With HSE06 + SOC, we obtain for p-type transport in CuAgSr$_2$O$_4$ (P4/mmm, no. 123) a maximum S²σ/τ at room temperature of 3.5 ×10¹⁰ W/(m K² s), a maximum S²σ/τ at 600 K of 14 ×10¹⁰ W/(m K² s) and a maximum S²σ/τ at 900 K of 27 ×10¹⁰ W/(m K² s).
Calculations on electrons in SnI2 (C2/m) with HSE06 + SOC yield a maximum power factor per unit relaxation time (PF/τ) for Seebeck magnitudes ≥ 100 μV/K at room temperature of 3.5 ×10¹⁰ W/(m K² s).
With HSE06 + SOC, we obtain for electrons in cubic HfO2 (Fm-3m) a maximum power factor per unit relaxation time (PF/τ) for Seebeck magnitudes ≥ 100 μV/K at room temperature of 12 ×10¹⁰ W/(m K² s).
Calculations on electron transport in SrWO$_4$ (strontium tungstate) (P4/nbm, no. 125) with HSE06 + SOC yield a maximum S²σ/τ at room temperature of 4.7 ×10¹⁰ W/(m K² s), a maximum S²σ/τ at 600 K of 14 ×10¹⁰ W/(m K² s) and a maximum S²σ/τ at 900 K of 22 ×10¹⁰ W/(m K² s).
With HSE06 + SOC, we obtain for holes in GaAl2Te3 (C2/m) a maximum S²σ/τ at room temperature of 6.9 ×10¹⁰ W/(m K² s), a maximum S²σ/τ at 600 K of 15 ×10¹⁰ W/(m K² s) and a maximum S²σ/τ at 900 K of 25 ×10¹⁰ W/(m K² s).
Calculations on p-type transport in In$_5$AgTe$_8$ (P$\bar{4}$2m, no. 111) with r2SCAN + SOC (remark: The undoped crystal's own electrons and holes change the coefficient by 10 μV/K or more up to 10¹⁸ per cm³ at 600 K and up to 10¹⁹ at 900 K, and the second set's often at heavier doping and lower temperature too. Those values, of which some even have their sign reversed, hang on the gap, and on giving electrons and holes the same relaxation time. r2SCAN usually makes a gap too narrow. HSE06 gives these bands a gap of 0.90 eV) yield a maximum S²σ/τ at room temperature of 20 ×10¹⁰ W/(m K² s), a maximum S²σ/τ at 600 K of 33 ×10¹⁰ W/(m K² s) and a maximum S²σ/τ at 900 K of 39 ×10¹⁰ W/(m K² s).
With HSE06 + SOC, we obtain for holes in C6H12Li2O12S2 (P-1) (remark: The holes are so heavy that they may hop rather than move in bands, which the calculation assumes) a maximum S²σ/τ at room temperature of 4.7 ×10¹⁰ W/(m K² s), a maximum S²σ/τ at 600 K of 2.9 ×10¹⁰ W/(m K² s) and a maximum S²σ/τ at 900 K of 2.0 ×10¹⁰ W/(m K² s).
Calculations on p-type transport in RbAuF$_4$ (rubidium tetrafluoroaurate) (I4/mcm, no. 140) with HSE06 + SOC (remark: The holes are so heavy that they may hop rather than move in bands, which the calculation assumes) yield a maximum S²σ/τ at room temperature of 11 ×10¹⁰ W/(m K² s), a maximum S²σ/τ at 600 K of 8.3 ×10¹⁰ W/(m K² s) and a maximum S²σ/τ at 900 K of 6.1 ×10¹⁰ W/(m K² s).